Computed values

Calculations on Al5HfNi2 (space group I4/mmm) with r2SCAN yield an energy above the convex hull of 13 meV per atom, a cohesive energy of the solid of 4.78 eV/atom, a DOS(EF) of 0.28 per eV per atom, an unenhanced Sommerfeld coefficient γ of 5.28 mJ/(mol K²), a D_calc of 6.26 g/cm^3 and a formation energy with SOC of -0.578 eV/atom.
Calculations on Cr5Si3 (space group I4/mcm) with r2SCAN yield an energy above the convex hull of 26 meV per atom, a cohesive energy of the solid of 4.12 eV/atom, a DOS(EF) of 0.53 per eV per atom, an unenhanced Sommerfeld coefficient γ of 10.00 mJ/(mol K²) and a D_calc of 5.86 g/cm^3. When it is measured, the density is 5.9 g/cm³ (tetragonal, from X-rays).
With r2SCAN, we obtain for Co4Ge2Zr (space group P42/mnm) an energy above the convex hull of 49 meV per atom, a cohesive energy of the solid of 4.91 eV/atom, a DOS(EF) of 0.56 per eV per atom, an unenhanced Sommerfeld coefficient γ of 9.31 mJ/(mol K²) and a D_calc of 8.36 g/cm^3.
With r2SCAN, we obtain for Ti3V (space group Cmcm) an energy above the convex hull of 2 meV per atom, a cohesive energy of the solid of 4.69 eV/atom, a DOS(EF) of 0.95 per eV per atom, an unenhanced Sommerfeld coefficient γ of 8.96 mJ/(mol K²) and a D_calc of 4.79 g/cm^3.